Q: What does optB86b-vdW give for Co2VSiGe (No. 63) (remark: another spin order may be lower)?
A: The magnetic moment is 0.88 μB/formula unit.

Task: estimate the DFT (r2SCAN) result for CuCd2GaTe4 (No. 121).
Answer: magnetic moment 0.00 μB/formula unit

Task: estimate the r2SCAN+rVV10 result for Cr3TeSe2 (No. 194).
Answer: magnetic moment 12.0 μB/formula unit

Q: What does r2SCAN+U give for ZnO?
A: The magnetic moment is 0.00 μB/formula unit.

Task: estimate the r2SCAN+rVV10 result for CuTiSbS4 (Pmn21).
Answer: magnetic moment 0.00 μB/formula unit

Task: estimate the DFT (r2SCAN) result for Ti2V8Cd2Al4C5 (No. 164).
Answer: magnetic moment 0.00 μB/formula unit

Task: estimate the DFT (r2SCAN) result for V3Ni10Cu5Pb2 (No. 38).
Answer: magnetic moment 0.00 μB/formula unit

Task: estimate the DFT (r2SCAN) result for Sr2OI2 (No. 72).
Answer: magnetic moment 0.00 μB/formula unit

Task: estimate the DFT (r2SCAN) result for BaPt8HgSi8 (No. 83).
Answer: magnetic moment 0.00 μB/formula unit

Q: What does DFT (r2SCAN) give for Ni4Co4CN (P4/mmm) (remark: another spin order may be lower)?
A: The magnetic moment is 8.78 μB/formula unit.

Q: What does DFT (r2SCAN) give for LiCaAgC4 (No. 1)?
A: The magnetic moment is 0.00 μB/formula unit.

Task: estimate the MS0 result for Cu2MoCl6 (No. 146) (remark: another spin order may be lower).
Answer: magnetic moment 2.00 μB/formula unit

Q: What does DFT (r2SCAN) give for Mg3Ag (No. 225)?
A: The magnetic moment is 0.00 μB/formula unit.

Task: estimate the DFT (PBEsol) result for WV2MoO10 (P-4) (remark: another spin order may be lower).
Answer: magnetic moment 1.29 μB/formula unit

Task: estimate the DFT (PBE) result for Sr4Cu13 (R-3m).
Answer: magnetic moment 0.00 μB/formula unit

Task: estimate the rev-vdW-DF2 result for BiAsTeSe2 (No. 160).
Answer: magnetic moment 0.00 μB/formula unit

Task: estimate the DFT (r2SCAN) result for Fe2Rh5Pt5 (No. 12).
Answer: magnetic moment 0.00 μB/formula unit

Q: What does DFT (PBEsol) give for CaCoIn5 (No. 123)?
A: The magnetic moment is 0.00 μB/formula unit.

Task: estimate the BLYP result for Co4AgCu (No. 38) (remark: another spin order may be lower).
Answer: magnetic moment 6.55 μB/formula unit

Task: estimate the mBEEF result for Fe4Pd3 (No. 139) (remark: another spin order may be lower).
Answer: magnetic moment 13.15 μB/formula unit

Q: What does hybrid DFT (HSE06) give for Cd2(CN2)S (No. 115)?
A: The magnetic moment is 0.00 μB/formula unit.

Task: estimate the r2SCANh result for B2 ZrRu.
Answer: magnetic moment 0.00 μB/formula unit

Q: What does DFT (r2SCAN) give for ZrNi2ZnAl4 (No. 139)?
A: The magnetic moment is 0.00 μB/formula unit.

Task: estimate the DFT (r2SCAN) result for Li5Mg3MoO8F (P1).
Answer: magnetic moment 0.00 μB/formula unit

Q: What does DFT (r2SCAN) give for Sc8MnFeAl6 (No. 139) (remark: another spin order may be lower)?
A: The magnetic moment is 4.16 μB/formula unit.

Task: estimate the r2SCAN+U result for La3Bi5O12 (P1).
Answer: magnetic moment 0.00 μB/formula unit

Task: estimate the DFT (r2SCAN) result for KLaRu2O6 (No. 123) (remark: doubtful).
Answer: magnetic moment 0.03 μB/formula unit

Task: estimate the hybrid DFT (HSE06) result for Ca2BeN2 (No. 139).
Answer: magnetic moment 0.00 μB/formula unit

Task: estimate the DFT (r2SCAN) result for D03 Fe3Co (No. 225).
Answer: magnetic moment 9.73 μB/formula unit

Task: estimate the DFT (r2SCAN) result for BaSiN2 (No. 64).
Answer: magnetic moment 0.00 μB/formula unit

Q: What does DFT (r2SCAN) give for TiFeBe4 (No. 186)?
A: The magnetic moment is 0.00 μB/formula unit.

Task: estimate the DFT (r2SCAN) result for ScReMn (No. 74).
Answer: magnetic moment 0.00 μB/formula unit